DFT results

1. SrCoGaO6 (No. 163): PBEsol mean atomic volume 12.8 Å³ per atom
2. amorphous Fe80B8Si7P5: r2SCAN (remark: a learned potential made the glass) constant-volume specific heat (harmonic approximation, 100 K) 0.239 J/g·K, constant-volume specific heat (harmonic approximation, 150 K) 0.338 J/g·K, constant-volume specific heat (harmonic approximation, 200 K) 0.394 J/g·K, constant-volume specific heat (harmonic approximation, 250 K) 0.427 J/g·K, constant-volume specific heat (harmonic approximation, 300 K) 0.448 J/g·K, constant-volume specific heat (harmonic approximation, 400 K) 0.471 J/g·K
3. SrSn4Se5 (No. 71), -1% axial strain in the [010] direction: PBEsol (remark: without LO-TO splitting) highest-frequency Γ mode without LO–TO splitting 193 cm⁻¹
4. TaNbMo4 (No. 65): r2SCAN dNN(Mo–Mo) 2.72 Å, first-neighbor distance r(Nb–Mo) 2.79 Å, first-neighbor distance r(Ta–Mo) 2.79 Å
5. Ti3Mn2Ru (P4/mmm): r2SCAN reflectance dip wavelength 490 nm, reflectivity at the dip 49 %
6. RbAlTiO4 (Pna21): r2SCAN me* 6.40 m₀
7. Be7ZnSn8Sb16 (No. 82): r2SCAN rigidity modulus 33 GPa, modulus of elasticity 82 GPa
8. MnPdTe2 (No. 160): r2SCAN+rVV10 absolute value of the nuclear quadrupole coupling constant of palladium 3.30 MHz, highest pure quadrupole resonance frequency of palladium 0.990 MHz
9. Ag3P11 (No. 8): r2SCAN maximum phonon frequency 485 cm⁻¹, DOS-weighted average phonon frequency ωav 256 cm⁻¹, Debye temperature ΘD based on the mean phonon frequency ⟨ω⟩ 492 K, largest phonon DOS gap 31 cm⁻¹, ZPE 47.7 meV/atom, specific heat cv at 298 K 0.451 J/g·K
10. Cd3ZnS4 (No. 12): SG4 computed min. direct gap 0.277 eV
11. NiPtSb4 (No. 10), (100) surface, terminated by half a plane of Ni, with Sb beneath: r2SCAN work function Φ 4.53 eV
12. luzonite-type InGa3As4: r2SCAN + spin-orbit coupling (remark: The undoped crystal's own electrons and holes change the coefficient by 10 μV/K or more up to 10¹⁸ per cm³ at 600 K and up to 10¹⁹ at 900 K, and the second set's often at heavier doping and lower temperature too. Those values hang on the gap, and on giving electrons and holes the same relaxation time. r2SCAN usually makes a gap too narrow. HSE06 gives these bands a gap of 0.89 eV) thermopower of the undoped material at room temperature assuming DOS-proportional scattering -851 uV/K, thermopower of the undoped material at 600 K assuming DOS-proportional scattering -406 uV/K, thermopower of the undoped material at 900 K assuming DOS-proportional scattering -259 uV/K